compound; space group; method; remark; result
GaAlAs2; No. 115; GGA-PBEsol; -; "unit cell volume 182.0 Å³; number of formula units Z 2"
rhombohedral KIO3; -; GGA-PBE; -; "conventional cell volume (hexagonal axes) 286.1 Å³; number of formula units Z 3"
Ga2Al2N3As; Cmm2; HSE06; -; "unit cell volume 214.1 Å³; number of formula units Z 2"
BaTm2CoO5; No. 62; r2SCAN+U; -; "unit cell volume (Z = 4) 477.7 Å³; volume per atom 13.27 Å³"
CdTiTeO6; P312; r²SCAN; -; "unit cell volume 110.9 Å³; number of atoms in the cell 9"
K2SiO3; No. 14; GGA-PBE; it relaxed far from the starting structure; volume of the conventional unit cell (72 atoms) 1279 Å³
Cs2SnPbCl6; P4/mmm; MACE-MPA-0 (machine-learned potential); -; "unit-cell volume (Z = 1) 369.4 Å³; volume per atom 36.94 Å³"
TiTa2B4; No. 71; r²SCAN; -; "volume of the conventional unit cell 141.3 Å³; number of atoms in the cell 14"
Ta3SiBi2; Cmce; r2SCAN+rVV10; -; volume of the unit cell (Z = 8) 1056 Å³
Mg2Sn3S3Se2; R-3m; HSE06; -; "cell volume V (hexagonal axes) 691.9 Å³; number of formula units Z 3"
PtPd2In; No. 123; LAK; -; cell volume V (Z = 1) 68.95 Å³
MnCu5Sb; No. 123; LDA; -; unit cell volume (7 atoms) 95.08 Å³